| formula | space group | case | functional | remark | result |
|---|---|---|---|---|---|
| FeAl3 | P42/mnm | - | r²SCAN+SOC | The undoped crystal's own electrons and holes change the coefficient by 10 μV/K or more up to 10¹⁸ per cm³ at 300 K, up to 10¹⁹ at 600 K and up to 10²⁰ at 900 K, and the second set's often at heavier doping and lower temperature too. Those values hang on the gap, and on giving electrons and holes the same relaxation time. HSE06 gives these bands a gap of 0.65 eV | σ_aa/τ at zero doping and T = 300 K 0.010 ×10¹⁸ per Ω m s; σ_aa/τ at zero doping and T = 600 K 0.43 ×10¹⁸ per Ω m s; σ_aa/τ at zero doping and T = 900 K 1.8 ×10¹⁸ per Ω m s; intrinsic c-axis conductivity normalised by the relaxation time τ at 300 K 0.022 ×10¹⁸ per Ω m s; intrinsic c-axis conductivity normalised by the relaxation time τ at 600 K 0.77 ×10¹⁸ per Ω m s; intrinsic c-axis conductivity normalised by the relaxation time τ at 900 K 2.9 ×10¹⁸ per Ω m s |
| La4Ti3O12(0001) surface | R-3 | - | r2SCAN | - | surface electron affinity at the semilocal level 1.92 eV; surface semi-local DFT ionization potential (IP) 5.42 eV |
| AgSnF5 | C2/c | electrons | HSE06+SOC | - | maximum power factor per unit relaxation time (PF/τ) at 300 K 3.1 ×10¹⁰ W/(m K² s); maximum power factor per unit relaxation time (PF/τ) at 600 K 8.6 ×10¹⁰ W/(m K² s); maximum power factor per unit relaxation time (PF/τ) at 900 K 15 ×10¹⁰ W/(m K² s) |
| RhTi2Te4 | C2/m | - | r2SCAN | - | elastic constant C46 8.6 GPa |
| Li2BiIrO6 | R3 | - | r2SCAN | - | E_hull 43 meV atom⁻¹; cohesive energy of the solid 4.24 eV/atom; mass per unit volume 7.80 g cm⁻³; ΔH_f (incl. SOC) -1.246 eV/atom |
| BaGe4O9(10-10) surface | P321 | O termination above GeO, from the bulk band edges | r2SCAN | - | surface electron affinity (EA) 4.38 eV |
| Nb2Rh3In2 | R-3m | - | r2SCAN | - | wavelength of the dip in R(λ) 580 nm; reflectance at the dip minimum 47 % |
| Fr2SbCl5 | I4mm | - | r²SCAN+SOC | - | r2SCAN+SOC band gap 3.31 eV |